First-principles data

Q: What does mBJ give for tetragonal PbSrTi2O6 (P4/mmm, no. 123) (at 6 GPa) (remark: doubtful)?
A: The electron effective mass is 0.81 electron masses.

Task: estimate the r2SCAN meta-GGA result for Ba3WO6 (C2/m).
Answer: electron effective mass 0.81 electron masses

Task: estimate the HSE06 with spin-orbit coupling where it matters, over all directions result for monoclinic Ga2TaSbO8 (P2/c, no. 13).
Answer: electron effective mass 2.16 electron masses

Q: What does rev-vdW-DF2 give for orthorhombic diphosphorus trisulfide (Pnma, no. 62)?
A: The electron effective mass is 0.40 electron masses.

Q: What does r²SCAN+rVV10 give for monoclinic K2BaZn2Se4 (C2/m, no. 12)?
A: The electron effective mass is 0.28 electron masses.

Q: What does r²SCAN+U give for MgMnP2O7 (P-1)?
A: The electron effective mass is 0.53 electron masses.

Q: What does r2SCAN meta-GGA give for monoclinic BiCuO2 (C2/m, no. 12)?
A: The electron effective mass is 0.40 electron masses.

Task: estimate the r²SCAN+rVV10 result for monoclinic BiGaTe (Cm, no. 8).
Answer: electron effective mass 0.34 electron masses

Q: What does r²SCAN+rVV10 give for tetragonal SbPCl4F6 (P4/n, no. 85)?
A: The electron effective mass is 2.70 electron masses.

Q: What does TASK give for tetragonal ordered BeSn0.5Ge0.5P2 (I-4, no. 82)?
A: The electron effective mass is 0.32 electron masses.

Q: What does MS-PBEl give for CaFeO4 (I41/a)?
A: The electron effective mass is 2.74 electron masses.

Q: What does HSE06 hybrid DFT give for monoclinic Mg3WN4 (C2/m, no. 12) (-0.5% biaxial strain in the (001) plane)?
A: The electron effective mass is 1.17 electron masses.